Simulation summary

When K4Pd2TeSe2S in Pmm2 is calculated with HSE06 with spin-orbit coupling, the Eg (HSE06+SOC) is 1.21 eV, the HSE06 spin-splitting energy ΔE at the VBM is 222 meV, the HSE06 spin splitting at the conduction band minimum is 17 meV, the valley splitting energy at the top of the valence band with the HSE06 hybrid functional is 0.000 meV and the HSE06 lowest direct band gap minus fundamental band gap, both including spin–orbit coupling is 0.86 eV.